First-principles data

According to r2SCAN meta-GGA, Zr3Zn11 (space group Immm) has an elastic constant (C44) of 85.9 GPa, an elastic constant (C55) of 73.2 GPa and an elastic constant (C66) of 90.6 GPa.

At the r2SCAN meta-GGA level, orthorhombic Hf₂TiNiRh₂Al₃ (space group Amm2) shows an elastic constant (C44) of 73.1 GPa, an elastic constant (C55) of 96.1 GPa and an elastic constant (C66) of 101 GPa.

According to r²SCAN+rVV10, MgCd7Te8 (space group F-43m) has an elastic constant (C11) of 52.7 GPa, an elastic constant (C12) of 36.9 GPa and an elastic constant (C44) of 19.2 GPa.

At the r2SCAN meta-GGA level, monoclinic Ca₂IrGe₂ (space group C2/m) shows an elastic constant (C46) of 1.8 GPa.

According to r2SCAN meta-GGA, orthorhombic CaBiGaB₂O₇ (space group Cmm2) has an elastic constant (C44) of 72.4 GPa, an elastic constant (C55) of 68.7 GPa and an elastic constant (C66) of 67.0 GPa.

According to r2SCAN meta-GGA, monoclinic CuAgGa (space group C2/m) has an elastic constant (C46) of -11.0 GPa.

According to r2SCAN meta-GGA, orthorhombic Ba₂Pt₂Au (space group Immm) has an elastic constant (C44) of 18.6 GPa, an elastic constant (C55) of 13.8 GPa and an elastic constant (C66) of 32.6 GPa.

At the r2SCAN meta-GGA level, CaMgB2O5 (space group P21/c) shows an elastic constant (C46) of 0.3 GPa.